DFT results

Co5Ir3 in C2/c, No. 15
functional: PBEsol+DMFT at 600 K with a fixed double counting
spectral weight on magnetic ions normalised to the total at the poorer edge of the DMFT energy gap, assigned 0 if there is no gap or a broad band sets it: 0.00 %

moncheite (PtTe2), double counting: fixed, bands: pbesol, kelvin: 600
functional: PBEsol+DMFT at 600 K with a fixed double counting
spectral weight on magnetic ions normalised to the total at the poorer edge of the DMFT energy gap, assigned 0 if there is no gap or a broad band sets it: 0.00 %

Mn8SiV7 in Pm-3m, No. 221, double counting: fixed, bands: pbesol, kelvin: 600
functional: PBEsol+DMFT at 600 K with a fixed double counting
spectral weight on magnetic ions normalised to the total at the poorer edge of the DMFT energy gap, assigned 0 if there is no gap or a broad band sets it: 0.00 %
DMFT average long-lived local moment per Mn atom: 0.30 μ_B

GaOTi3 in Cmcm, No. 63
functional: PBEsol+DMFT at 600 K with a fixed double counting
spectral weight on magnetic ions normalised to the total at the poorer edge of the DMFT energy gap, assigned 0 if there is no gap or a broad band sets it: 0.00 %